Calculated properties

At the r2SCAN level, La2MgNi2 (#127) shows a total magnetization per formula unit of 0.00 Bohr magnetons.

At the HSE06 level, Co4PtPd2Ni3 (#99) (remark: doubtful: the run may have ended in a false, metastable or unconverged electronic or spin state; another spin order may be lower) shows a total magnetization per formula unit of 11.11 Bohr magnetons.

According to r2SCAN, V5C2 (P-1) has a total magnetization per formula unit of 0.00 Bohr magnetons.

According to r2SCAN, Gd3AuN (#221) has a total magnetization per formula unit of 22.83 Bohr magnetons.

At the optB88-vdW level, RuPt3Ni2 (#156) (remark: another spin order may be lower) shows a total magnetization per formula unit of 1.76 Bohr magnetons.

At the rev-vdW-DF2 level, NdOBiS2 (#129) (remark: other calculations of this phase find no net moment) shows a total magnetization per formula unit of 2.94 Bohr magnetons.

According to r2SCAN+rVV10, NaIr4GaAl2Ge (#129) has a total magnetization per formula unit of 0.00 Bohr magnetons.

According to LDA, FeCo3Mn4 (Im-3m) (remark: another spin order may be lower) has a total magnetization per formula unit of 14.99 Bohr magnetons.

According to PBE, MgNiCr4O8 (#216) (remark: doubtful; another spin order may be lower) has a total magnetization per formula unit of 10.00 Bohr magnetons.

According to r2SCAN, Ca3CoIrO6 (#167) has a total magnetization per formula unit of 0.00 Bohr magnetons.

According to r2SCAN, Fe6Co4NiPd (#12) (remark: doubtful: it relaxed to a cell whose proportions differ from the given one's by over 8%; another spin order may be lower) has a total magnetization per formula unit of 26.56 Bohr magnetons.

At the r2SCAN level, MgAuSb (F-43m) shows a total magnetization per formula unit of 0.00 Bohr magnetons.

At the r2SCAN+rVV10 level, CsRb2Bi (#216) shows a total magnetization per formula unit of 0.00 Bohr magnetons.

At the r2SCAN level, Y2Ge (#189) shows a total magnetization per formula unit of 2.0 Bohr magnetons.

According to PBEsol, Mn2FeCo (P4mm) has a total magnetization per formula unit of 6.75 Bohr magnetons.

According to rev-vdW-DF2, La4Ni3O10 (La-4310) (#64) (remark: in its own antiferromagnetic order) has a total magnetization per formula unit of 0.00 Bohr magnetons.

According to r2SCAN, CaIrB (#62) has a total magnetization per formula unit of 0.00 Bohr magnetons.

At the LDA level, CaMn2PAs (#107) (remark: another spin order may be lower) shows a total magnetization per formula unit of 2.87 Bohr magnetons.

According to r2SCAN, two-layer pseudowollastonite (CaSiO3) (C2/c) has a total magnetization per formula unit of 0.00 Bohr magnetons.

According to HSE06, La3GaO6 (#36) has a total magnetization per formula unit of 0.00 Bohr magnetons.

At the r2SCAN level, MnFe2Ir (#123) shows a total magnetization per formula unit of 1.85 Bohr magnetons.

At the r2SCAN level, NaGa2AlF6 (#225) shows a total magnetization per formula unit of 0.00 Bohr magnetons.

According to r2SCAN, SrMgZnN2 (#143) has a total magnetization per formula unit of 0.00 Bohr magnetons.

According to PBE, PtIn6Ga2O8 (Fm-3m) has a total magnetization per formula unit of 0.00 Bohr magnetons.

According to r2SCAN, IrV2Te6 (#12) has a total magnetization per formula unit of 0.00 Bohr magnetons.

According to r2SCAN, La5NiPb3 (#193) (remark: the magnetic order is undecided) has a total magnetization per formula unit of 0.75 Bohr magnetons.

According to r2SCAN+U, ZnCr2O4 (Fd-3m) has a total magnetization per formula unit of 0.00 Bohr magnetons.

At the AM05 level, ZnMn2O4 (I41/amd) (remark: in its own antiferromagnetic order) shows a total magnetization per formula unit of 0.00 Bohr magnetons.

According to PBE, Nb2Mo2Fe3 (P6/mmm) has a total magnetization per formula unit of 0.00 Bohr magnetons.

At the r2SCAN+U level, BiCrSbO6 (#102) shows a total magnetization per formula unit of 0.00 Bohr magnetons.

At the MS-PBEl level, Mn4Fe7RhSi4 (P-43m) (remark: another spin order may be lower) shows a total magnetization per formula unit of 13.00 Bohr magnetons.

According to r2SCAN, SrAc2O4 (#160) has a total magnetization per formula unit of 0.00 Bohr magnetons.